{"compound": "Ac2UPuN4", "space_group": "P2/m", "method": "r2SCAN", "total magnetic moment per atom [μB per atom]": 0.00}
{"compound": "orthorhombic Cs2GaI6Ti", "space_group": "Immm, no. 71", "method": "r2SCAN+U+rVV10", "principal EFG component Vzz at the Cs site [×10²¹ V/m²]": -0.52, "asymmetry parameter η of the Cs EFG tensor": 0.52, "magnitude of CQ(Cs) [MHz]": 0.043, "frequency of the uppermost Cs NQR line [MHz]": 0.009, "principal EFG component Vzz at the Ga site [×10²¹ V/m²]": -0.25, "asymmetry parameter η of the Ga EFG tensor": 0.18}
{"compound": "orthorhombic CdCu2GeSe2Te2", "space_group": "Fmm2, no. 42", "method": "r2SCAN+rVV10", "principal EFG component Vzz at the Cu site [×10²¹ V/m²]": 0.69, "asymmetry parameter η of the Cu EFG tensor": 0.31, "magnitude of CQ(Cu) [MHz]": 3.69, "frequency of the uppermost Cu NQR line [MHz]": 1.87, "principal EFG component Vzz at the Cd site [×10²¹ V/m²]": 3.34, "asymmetry parameter η of the Cd EFG tensor": 0.17}
{"compound": "orthorhombic Cu2Ga3NiScZr2", "space_group": "Amm2, no. 38", "method": "r2SCAN", "CIE L*": 76, "CIELAB a* (+ red, − green)": 1, "b* value": -1, "chroma in the CIE L*a*b* colour space": 1}
{"compound": "orthorhombic La2Ru3", "space_group": "Cmce, no. 64", "method": "r2SCAN", "N(EF) [per eV per atom]": 0.47}
{"compound": "RhSnS", "space_group": "P21/c", "system": "holes", "method": "r2SCAN+SOC", "remark": "The undoped crystal's own electrons and holes change the coefficient by 10 μV/K or more up to 10¹⁸ per cm³ at 300 K, up to 10¹⁹ at 600 K and up to 10²⁰ at 900 K, and the second set's often at heavier doping and lower temperature too. Those values hang on the gap, and on giving electrons and holes the same relaxation time. r2SCAN usually makes a gap too narrow. HSE06 gives these bands a gap of 0.53 eV", "maximum power factor per unit relaxation time (PF/τ) at room temperature [×10¹⁰ W/(m K² s)]": 13, "maximum power factor per unit relaxation time (PF/τ) at 600 K [×10¹⁰ W/(m K² s)]": 32, "maximum power factor per unit relaxation time (PF/τ) at 900 K [×10¹⁰ W/(m K² s)]": 47}
{"compound": "tetragonal Ba2Fe2O5", "space_group": "P4/mmm, no. 123", "system": "magnetic configuration: parallel", "method": "r2SCAN", "total magnetic moment per atom [μB per atom]": 1.04}
{"compound": "zircon-type ScPO4", "space_group": "I41/amd", "system": "Zr on Sc's site", "method": "r2SCAN with HSE06 band edges", "remark": "further charges may be stable", "E(+/0) - E_VBM [eV]": 5.55, "donor ionization energy (+/0) [eV]": 1.14}
{"compound": "NpNi2Ge2", "space_group": "P4/mmm", "method": "SevenNet-l3i5 (machine-learned potential)", "atomic volume [A^3/atom]": 16.3}
{"compound": "tetragonal Cd6SeTe5", "space_group": "P-4m2, no. 115", "system": "at the lattice parameters of Hg6SeTe5", "method": "B3PW91", "theoretical Eg^dir [eV]": 1.740}
{"compound": "monoclinic Ag5NpS5", "space_group": "C2/m, no. 12", "method": "r2SCAN", "total magnetic moment per atom [μB per atom]": 0.00}
{"compound": "TiO2(100) (P4_2/mnm)/MgAs4(101)", "method": "r2SCAN+rVV10 with HSE06 band edges", "ΔEv (TiO2 relative to MgAs4) [eV]": -2.27, "ΔEc (TiO2 relative to MgAs4) [eV]": -0.30}
{"compound": "orthorhombic Ca2SnZn2", "space_group": "Immm, no. 71", "method": "r2SCAN", "bulk resistivity times mean free path along the axis where the product is largest [×10⁻¹⁶ Ω m²]": 26.7}
{"compound": "monoclinic Au6Ga2Sn", "space_group": "C2/m, no. 12", "method": "r2SCAN", "CIE L*": 89, "CIELAB a* (+ red, − green)": -1, "b* value": 5, "chroma in the CIE L*a*b* colour space": 5}
{"compound": "a-Si0.8Sc0.2Ox", "method": "r2SCAN", "remark": "a learned potential made the glass", "energy of formation [eV per atom]": -3.046}
{"compound": "ScMnRh2", "space_group": "P4/mmm", "method": "HSE06", "atomic volume [A^3/atom]": 15.4}
{"compound": "MgZnSe2", "space_group": "P-4m2", "system": "Se 3d5/2 core level", "method": "HSE06", "BE relative to the VBM [eV]": 52.11}
{"compound": "monoclinic HfO2", "space_group": "P2_1/c, no. 14", "system": "pair made of lanthanum at the hafnium position and tantalum at the hafnium position", "method": "HSE06", "remark": "shallow levels aren't counted", "q_min (most negative stable charge) [e]": -2}
{"compound": "tetragonal La2NiO4", "space_group": "I4/mmm, no. 139", "system": "+1.8% shear deformation between [100] and [001]", "method": "r2SCAN", "remark": "not the ground state", "average nearest-neighbor distance ⟨dNN⟩ [Å]": 2.130, "shortest Ni–neighbor distance in the first coordination shell [Å]": 1.942, "distance from nickel to the furthest atom in its first coordination sphere [Å]": 1.942}
{"compound": "PrHg(100) grown on cubic CsPbBr3(100)", "method": "r2SCAN+rVV10", "d_min (film–substrate) [Å]": 3.01, "interface dipole potential [eV]": -0.718}
{"compound": "La3RhSn2", "space_group": "Pnma", "method": "r2SCAN", "N(EF) including spin-orbit coupling [per eV per atom]": 0.14}
{"compound": "TaFeRh6", "space_group": "P4/mmm", "method": "PBEsol+DMFT", "largest long-lived d-shell local moment in the paramagnetic state [μB]": 2.664, "highest instantaneous on-site magnetic moment of the d electrons [μB]": 2.886}
{"compound": "S4Se2Sn3", "system": "phosphorus at the selenium position in a sheet, x_P = 25%", "method": "r2SCAN", "remark": "doubtful", "work function φ [eV]": 6.49}
{"compound": "Ba2GaNbO6", "space_group": "P4/mmm", "system": "neutral Nb vacancy, 40-atom cell", "method": "r2SCAN+D3(BJ)", "cell spin magnetic moment [μB]": 5, "largest local magnetic moment (spin contribution) [μB]": 0.522}